formula & symmetry & method & result \\
\hline
GeScGaTe4 & I-4, No. 82 & PBEsol & unit cell volume (Z = 2) 462.8 Å³; volume per atom 33.06 Å³ \\
YGa3In2N6 & P3m1, No. 156 & PET-MAD-S 1.6+D3(BJ) (machine-learned potential) & unit cell volume (Z = 1) 165.0 Å³; volume per atom 13.75 Å³ \\
sodium bismuth fluoride & P4/mmm, No. 123 & r2SCAN & unit cell volume 85.08 Å³; number of formula units Z 1; volume per atom 14.18 Å³ \\
Zn2TeSe & R3m & r2SCAN+rVV10 & unit cell volume (hexagonal axes) 303.0 Å³; number of formula units Z 3 \\
Cd3Hg2SeS4 & Cm, No. 8 & r2SCAN+rVV10 & unit cell volume 517.6 Å³; number of formula units Z 2 \\
AuLaNa2O3 & P4/mmm, No. 123 & r2SCAN+rVV10 & unit cell volume 107.8 Å³; number of formula units Z 1 \\
B2 PdCu & Pm-3m & optB86b-vdW & unit cell volume 26.67 Å³; number of atoms in the cell 2 \\
lithium tetramolybdate & P-1, No. 2 & r2SCAN+U & unit cell volume 751.8 Å³; number of formula units Z 3 \\
AuAgTa & P4/nmm, No. 129 & r2SCAN & unit cell volume (6 atoms) 104.6 Å³ \\
Y2PN & P4/mmm, No. 123 & MACE-MPA-0 (machine-learned potential) & unit cell volume (Z = 1) 76.11 Å³; volume per atom 19.03 Å³ \\
GaTlMg2Li2O6 & C2, No. 5 & MACE-MPA-0 (machine-learned potential) & unit cell volume 247.0 Å³; number of atoms in the cell 24 \\
Ni2LiSbO6 & R3, No. 146 & r2SCAN & unit cell volume (hexagonal axes, 30 atoms) 295.8 Å³ \\